Crystal & Space group & System & Functional & Remark & Result \\
\hline
Cu2PdBr8 & C2/m & - & r2SCAN+U+rVV10 & - & formation energy -0.28 eV per atom \\
orthorhombic CS2 & Cmce & pressure: 0.5 GPa & HSE06+BSE & - & Eb (lowest direct exciton) 2.485 eV; spectral position of the lowest-energy bright exciton 3.313 eV \\
BaMgIn3 & I-4m2 & +1.5% uniaxial strain along [100] & HSE06 & - & theoretical bandgap 0.00 eV \\
monoclinic SrTeO4(001) slab & C2/c & 4.1 Å thick film & LDA & - & surface electron affinity (EA) 4.48 eV \\
VNi3 & Pmmn & (100) surface, 8.1 Å film & HSE12s & - & E_vac − EF 4.75 eV \\
hexagonal Sr3V2O3S4 & P63 & - & r²SCAN & may be too low, without LO-TO splitting & ω_max 858 cm⁻¹ \\
orthorhombic SbO(PO4) & Fddd & - & r²SCAN & - & energy above the convex hull 45 meV/atom; cohesive energy of the solid 4.77 eV per atom; D_calc 4.49 g/cc; ΔEf with SOC -1.888 eV per atom \\
orthorhombic BaCaMgBi2 & Cmc21 & - & r2SCAN shifted to the HSE06 gap+SOC & - & theoretical absorption onset relative to the band gap 0.68 eV; threshold energy for direct absorption of 10 per micrometer 1.62 eV; α_direct at λ = 589 nm 30 per μm; limiting efficiency of a 0.5-micrometre-thick solar cell based on the direct absorption spectrum 0.7 % \\
monoclinic NiHf2S4 & Cm & T/K = 300 & r²SCAN & - & lattice contribution to the thermal conductivity parallel to a 7.4 W m⁻¹ K⁻¹; lattice thermal conductivity κl in the b direction 11 W m⁻¹ K⁻¹; c-axis lattice thermal conductivity 9.2 W m⁻¹ K⁻¹ \\
orthorhombic ZrNiSi2(001) slab & Cmcm & 3.8 Å thick film & LDA & - & D(E) averaged from about 0.2 eV below to about 0.2 eV above EF 0.688 states/eV per atom \\
monoclinic IrSbAs & P21/c & electrons & r2SCAN+SOC & The undoped crystal's own electrons and holes change the coefficient by 10 μV/K or more up to 10¹⁹ per cm³ at 900 K, and the second set's often at heavier doping and lower temperature too. Those values hang on the gap, and on giving electrons and holes the same relaxation time. r2SCAN usually makes a gap too narrow. HSE06 gives these bands a gap of 1.22 eV & thermoelectric power at 900 K and a carrier density of 1e+18 cm⁻³ -144 μV/K; thermoelectric power at 900 K and a carrier density of 1e+19 cm⁻³ -538 μV/K; thermoelectric power at 900 K and a carrier density of 1e+20 cm⁻³ -368 μV/K; thermoelectric power at 900 K and a carrier density of 1e+21 cm⁻³ -190 μV/K \\
RbCa2NpBr8 & P2/m & - & r2SCAN+rVV10 & - & energy offset ΔE to the next same-spin valence band 0.04 eV \\
Cs2LiAlCl6 & Fm-3m & at 1.5 GPa & r²SCAN & - & unit-cell edge length a 9.924 Å; D_calc 3.482 g/cc; average distance from each atom to its closest neighbor 2.604 Å; shortest Li–neighbor distance in the first coordination shell 2.620 Å; maximum first-shell Li–neighbour separation r_max 2.620 Å; relative volume variation -5.046 % \\
tetragonal ordered AlSb0.75P0.25 & I-42m & temperature: 300 & Boltzmann equation in PET-MAD, on a structure that the potential relaxed and DFT didn't & - & average phonon thermal conductivity at 300 K from Boltzmann transport with an ML potential 29.08 W m⁻¹ K⁻¹; highest principal lattice thermal conductivity at 300 K from the Peierls–Boltzmann equation with a machine-learned force field 29.99 W m⁻¹ K⁻¹; Boltzmann-transport lattice thermal conductivity κl along the poorest-conducting direction at 300 K from a machine-learned force field 27.27 W m⁻¹ K⁻¹; ratio of largest to smallest principal lattice thermal conductivity at 300 K from the phonon Boltzmann equation with a machine-learnt potential 1.10; isotropic average of κl at 300 K in the absence of isotopic disorder (MLFF-based Boltzmann transport calculation) 29.75 W m⁻¹ K⁻¹; average phonon linewidth as a percentage of frequency at 300 K from a BTE calculation with a machine learning potential (MLP) 0.50 % \\
trigonal ordered TaWS3.5Se0.5 & P3m1 & - & rVV10 & - & lowest q = 0 optical phonon frequency ν_opt (minus sign if imaginary) 13.96 cm⁻¹ \\
orthorhombic AlBS3 & Cmc21 & - & r2SCAN+rVV10 & - & stiffness coefficient c11 201 GPa; stiffness coefficient c12 14.8 GPa; stiffness coefficient c13 28.0 GPa; stiffness coefficient c22 45.2 GPa; stiffness coefficient c23 8.8 GPa; stiffness coefficient c33 226 GPa \\